Computed values

PBEsol predicts that tetragonal SrCuIn3 in #107 has a unit cell volume (Z = 2) of 241.9 Å³.

r²SCAN predicts that hexagonal Tb5Ru19P12 in #189 has a unit cell volume of 532.4 Å³ and a number of atoms in the cell of 36.

WC gives cubic CaTiO3 a unit cell volume (5 atoms) of 57.00 Å³ and a volume per atom of 11.40 Å³.

r2SCAN+U gives monoclinic Ca5MnO6 in #12 a unit cell volume of 318.7 Å³, a number of atoms in the cell of 24 and a volume per atom of 13.28 Å³.

PBEsol predicts that Ge3Sn8C in P3m1 has a unit cell volume of 341.6 Å³ and a number of formula units Z of 1.

r2SCAN+rVV10 predicts that Li3B13N13 in Pm has a unit cell volume of 257.2 Å³ and a number of formula units Z of 1.

GAM predicts that Co4Al5Si3 in P-43m has a unit cell volume (Z = 1) of 164.0 Å³ and a volume per atom of 13.67 Å³.

r²SCAN predicts that orthorhombic HoMnAl in #74 has a unit cell volume (12 atoms) of 235.7 Å³.